Computed values

When Ba2Pt2InPbGe4 in P4mm is calculated with DFT-r2SCAN, the unit cell volume is 239.5 Å³, the number of atoms in the cell is 10 and the volume per atom is 23.95 Å³.
We ran DFT-r2SCAN on Li2PdF in R-3m and found that its unit cell volume (hexagonal axes) is 131.0 Å³, its number of formula units Z is 3 and its volume per atom is 10.92 Å³.
When Ca3Al2Si3O12 in Ia-3d is calculated with DFT-r2SCAN, the cell volume is 1661 Å³, the number of atoms in the cell is 160 and the volume per atom is 10.38 Å³.
When NiCo$_3$Mn$_4$ in #123 is calculated with MACE-MPA-0 (machine-learned potential), the conventional cell volume is 96.68 Å³, the number of formula units Z is 1 and the volume per atom is 12.09 Å³.
We ran r²SCAN+rVV10 on IrRhBaSb$_2$ in #119 and found that its conventional cell volume is 245.0 Å³ and its number of formula units Z is 2.
When Sn$_2$PtFe$_9$ in #65 is calculated with DFT-PBEsol, the unit cell volume (24 atoms) is 310.1 Å³.
We ran DFT-r2SCAN on ordered AlP$_{0.5}$As$_{0.5}$ in #115 and found that its volume of the conventional unit cell is 86.53 Å³, its number of atoms in the cell is 4 and its volume per atom is 21.63 Å³.
When ordered LiMg$_{0.5}$Zn$_{0.5}$ in #216 is calculated with DFT-r2SCAN, the unit-cell volume is 275.0 Å³ and the number of atoms in the cell is 16.